{"compound": "NiFeO(SO4)", "space_group": "C2/c, No. 15", "method": "r2SCAN+U", "net moment [μB/atom]": 0.00}
{"compound": "SiS2 (silicon disulfide)", "space_group": "R3, No. 146", "method": "HSE06+D3", "net moment [μB/atom]": 0.00}
{"compound": "titanium boride (Ti3B8)", "space_group": "C2/m, No. 12", "method": "PBE", "net moment [μB/atom]": 0.00}
{"compound": "gadolinium platinum silicide (GdPt4Si2)", "space_group": "Cmmm, No. 65", "method": "PBE", "net moment [μB/atom]": 0.00}
{"compound": "copper nickel oxide (Cu4Ni5O9)", "space_group": "C2/m, No. 12", "method": "r2SCAN", "net moment [μB/atom]": 0.00}
{"compound": "PtHgCd intermetallic", "space_group": "Pmmm, No. 47", "method": "r2SCAN", "net moment [μB/atom]": 0.00}
{"compound": "NaMoSi2O6", "space_group": "C2/c, No. 15", "method": "r2SCAN", "net moment [μB/atom]": 0.30}
{"compound": "WOCl3 (tungsten oxytrichloride)", "space_group": "P4_2nm, No. 102", "method": "PBE", "net moment [μB/atom]": 0.00}
{"compound": "V6Co5Ge5", "space_group": "I-4", "method": "r2SCAN", "net moment [μB/atom]": 0.06}
{"compound": "copper zinc technetium oxide (Cu2ZnTcO6)", "space_group": "P1, No. 1", "method": "r2SCAN", "net moment [μB/atom]": 0.10}
{"compound": "Th2NiC2", "space_group": "I4/mmm", "method": "r2SCAN+rVV10", "net moment [μB/atom]": 0.00}
{"compound": "BaMg3In2 intermetallic", "space_group": "P6/mmm, No. 191", "method": "r2SCAN", "net moment [μB/atom]": 0.00}
{"compound": "silver copper zinc oxide (AgCuZnO4)", "space_group": "Imma, No. 74", "method": "r2SCAN", "net moment [μB/atom]": 0.00}
{"compound": "SrGa2AsH2", "space_group": "P1, No. 1", "method": "r2SCAN", "net moment [μB/atom]": 0.00}
{"compound": "Cu2H", "space_group": "P-3m1", "method": "vdW-DF3-opt2", "net moment [μB/atom]": 0.00}
{"compound": "CaTl2Pb intermetallic", "space_group": "P3_121, No. 152", "method": "r2SCAN", "net moment [μB/atom]": 0.00}